DFT results

compound & symmetry & case & method & remark & result \\
\hline
As$_{3}$CaCo$_{5}$ & Cmcm & - & r2SCAN+DMFT at 600 K with a fixed double counting, paramagnetic & - & band gap of the paramagnetic state from DMFT 0.0 eV; maximum DMFT instantaneous local moment √⟨m_z²⟩ 1.44 μB; largest PM-state long-lived site magnetic moment along one axis calculated with DMFT 0.36 μB \\
B$_{2}$Fe$_{3}$ & P4/mbm & double counting: fixed, bands: r2scan, kelvin: 300 & r2SCAN+DMFT at 300 K with a fixed double counting, paramagnetic & - & band gap of the paramagnetic state from DMFT 0.0 eV; largest PM-state long-lived site magnetic moment along one axis calculated with DMFT 1.02 μB; maximum DMFT instantaneous local moment √⟨m_z²⟩ 2.05 μB \\
CdCoDy$_{4}$ & F$\bar{4}$3m & - & PBEsol+DMFT at 600 K with a fixed double counting, paramagnetic & 4f levels left out; 4f moments left out & band gap of the paramagnetic state from DMFT 0.0 eV; DMFT mass renormalization 1.03; γ$_{DMFT}$ per f.u. 12.8 mJ/(mol K²); maximum DMFT instantaneous local moment √⟨m_z²⟩ 1.41 μB; largest PM-state long-lived site magnetic moment along one axis calculated with DMFT 0.08 μB \\
Fe$_{3}$Ga$_{3}$Si$_{2}$ & P$\bar{1}$ & - & PBEsol+DMFT at 600 K with a fixed double counting, paramagnetic & - & band gap of the paramagnetic state from DMFT 0.0 eV; DMFT mass renormalization 1.82; γ$_{DMFT}$ per f.u. 29.4 mJ/(mol K²); maximum DMFT instantaneous local moment √⟨m_z²⟩ 1.83 μB; largest PM-state long-lived site magnetic moment along one axis calculated with DMFT 0.75 μB \\